* HfCrKS4 (P2/m): r²SCAN field gradient Vzz (K) -2.74 ×10²¹ V/m², field gradient's asymmetry (K) 0.32, quadrupole coupling size (K) 4.00 MHz, highest NQR line (K) 2.03 MHz, field gradient Vzz (Cr) 1.25 ×10²¹ V/m², field gradient's asymmetry (Cr) 0.77
* Cd3S2Te (Fdd2), substitutional Se impurity at the S site (site 3 of 3), substituted fraction x = 1/8: r²SCAN+D3(BJ) calculated widest gap near the Fermi level 1.166 eV, calculated gap between filled and empty levels 1.166 eV
* HfHgS2 (P3m1): r²SCAN+rVV10 volume 25.5 Å³/atom
* SnNiGe (Pnma): r²SCAN electrons per atom (filled shells, Ge 4s) 1.5, band centre from the Fermi level (filled shells, Ge 4s) -8.69 eV, electrons per atom (filled shells, Ge 4p) 2.7, band centre from the Fermi level (filled shells, Ge 4p) -4.03 eV
* Sn3PdBa (I4mm): PBEsol with spin–orbit coupling highest phonon energy 23 meV
* In3RhBa (Pnma): r²SCAN resistivity times mean free path along worst axis 29.3 ×10⁻¹⁶ Ω m²
* Ba5Pd4Cu4 (Pmma): r²SCAN+rVV10 formation energy -0.31 eV/atom
* GaBi3Se6 (Pm): r²SCAN+rVV10 magnetic moment 0.00 μB/atom
* IrP3O9 (P-1): r²SCAN vibrational free energy (50 K) 101 meV/atom, vibrational free energy (100 K) 100 meV/atom, vibrational free energy (200 K) 93 meV/atom, vibrational free energy (298 K) 80 meV/atom, vibrational free energy (600 K) 13 meV/atom, vibrational free energy (1000 K) -127 meV/atom
* Fe5Hf (F-43m), (001) biaxial strain, ε = -1%: PBEsol energy relative to the unstrained cell 2.325 meV/atom, mean in-plane stress, positive in tension -2.996 GPa
* TiBaO3 (P21/m), free carriers (electrons): HSE06 with spin–orbit coupling Seebeck coefficient at 900 K (doping 1e+18 per cm³) -673 μV/K, Seebeck coefficient at 900 K (doping 1e+19 per cm³) -476 μV/K, Seebeck coefficient at 900 K (doping 1e+20 per cm³) -289 μV/K, Seebeck coefficient at 900 K (doping 1e+21 per cm³) -142 μV/K
* Al2CaTe4 (P4/nbm), p-type transport: r²SCAN with spin–orbit coupling Seebeck coefficient at 300 K (doping 1e+18 per cm³) 548 μV/K, Seebeck coefficient at 300 K (doping 1e+19 per cm³) 350 μV/K, Seebeck coefficient at 300 K (doping 1e+20 per cm³) 159 μV/K, Seebeck coefficient at 300 K (doping 1e+21 per cm³) 43 μV/K
* HfB12 (Fm-3m): r²SCAN electron phonon coupling lambda 0.99, three lowest branches share of lambda 73 %, superconducting temperature 6.3 K, superconducting temperature anisotropic 6.3 K, superconducting temperature by McMillan's formula 7.6 K, superconducting temperature by Allen and Dynes formula 8.1 K
* CoCaNaH6 (F-43m): PBEsol+DMFT largest lasting moment of a d shell in the paramagnet 0.037 μB, largest instantaneous moment of a d shell 1.182 μB
* VTl3Cl7 (Cm): r²SCAN+U+rVV10 electron mass (along c) 0.72 m_e, electron mass (along b) 12 m_e, electron mass (normal to the bc plane) 14 m_e
* InBaGeF (P4/nmm): r²SCAN+rVV10 interband ε2 (3 eV) 12, interband ε2 (5 eV) 5.0
* SnHgCa (P63/mmc): r²SCAN width of hyperbolic range 0.00 eV, mean interband ε2 from 800 to 2500 nm 30
* Ni2PtIrO8 (Cmmm): r²SCAN density 8.60 g/cm³, energy above competing phases 22 meV/atom, cohesive energy 4.58 eV/atom, states at Fermi level 0.22 per eV per atom
* Al2CTe (I-42d), calculated at 600 K: r²SCAN cubic forces at classical thermal displacements percent of harmonic 22, four phonon percent of heat carrying phonons scattering 7, tunnelling percent of conductivity 3
* Pd2YLaO5 (Pm): r²SCAN highest zone-centre vibration of the computed cell 602.7 cm⁻¹, energy of mixing from La2Pd2O5 and Y2Pd2O5 in the P42/m structure 9.300 meV/atom
* PtZnF6 (R-3), calculated at 600 K: r²SCAN median free path (heat carriers) 10 nm, median speed (heat carriers) 2.5 km/s, median lifetime (heat carriers) 4.0 ps
* Fe3MoZr2 (R-3m): r²SCAN states at the Fermi level per eV per atom of its element (Zr 4d) 0.86, states at the Fermi level per eV per atom of its element (Mo 4d) 0.63, states at the Fermi level per eV per atom of its element (Fe 3d) 0.49
* Al2NP (P3m1), +1% biaxial strain in the (0001) plane: r²SCAN lattice constant a 3.516 Å, lattice constant c 11.33 Å, density 2.708 g/cm³, mean distance to the nearest neighbour 2.042 Å, shortest distance from Al to its first shell of neighbours 1.861 Å, longest distance from Al to its first shell of neighbours 2.364 Å
* Bi2SeS2 (R-3m): HSE06+D3 calculated band gap 1.23 eV